Simulation summary

Calculations on intermetallic RuGa2Al [P4_2nm, #102] with DFT (r2SCAN) yield a volume of the unit cell (16 atoms) of 279.4 Å³. With SCAN, we obtain for cubic perovskite CsCdBr3 a volume of the unit cell of 168.7 Å³ and a number of formula units Z of 1. With DFT (r2SCAN), we obtain for intermetallic SrYAgIn [F-43m, #216] a volume of the unit cell of 449.0 Å³ and a number of formula units Z of 4. Calculations on BaSr2Ti3O9 [P4/mmm] with DFT-PBEsol yield a volume of the unit cell of 181.5 Å³, a number of formula units Z of 1 and a volume per atom of 12.10 Å³. With DFT-PBE, we obtain for intermetallic Y3Co6Sn5 [Immm, #71] a volume of the unit cell (28 atoms) of 518.0 Å³. Calculations on Hf2MoCo6Al3 [P4/mmm] with DFT-PBEsol yield a volume of the unit cell (Z = 1) of 155.6 Å³ and a volume per atom of 12.97 Å³. With MACE-MPA-0 (machine-learned potential), we obtain for Sr3HfZrO7 (strontium hafnium zirconium oxide) [I4mm, #107] a volume of the unit cell of 365.1 Å³ and a number of formula units Z of 2. With DFT-PBEsol, we obtain for Sc2NbVO7 (scandium niobium vanadium oxide) [Cm, #8] a volume of the unit cell of 291.2 Å³ and a number of atoms in the cell of 22. With DFT-PBE, we obtain for Sc2GaAl3N6 (scandium gallium aluminum nitride) [Cm, #8] a volume of the unit cell of 235.6 Å³ and a number of formula units Z of 2. With PET-OMAD-S (machine-learned potential), we obtain for TiGe2TaO6 [Fm-3m] a volume of the unit cell of 478.4 Å³ and a number of atoms in the cell of 40. Calculations on Rb2MgCdCl6 (rubidium magnesium cadmium chloride) [R-3m, #166] with r2SCAN+rVV10 yield a volume of the unit cell (hexagonal axes) of 1600 Å³, a number of formula units Z of 6 and a volume per atom of 26.67 Å³. Calculations on CrO2 [C2/m] with r2SCAN+U yield a volume of the unit cell (18 atoms) of 180.2 Å³.